First-principles data

NbGa4O8 (C2/m, No. 12) by derived from Berry phases for the Born charges (r2SCAN) -> largest principal Born effective charge of Nb 6.23 e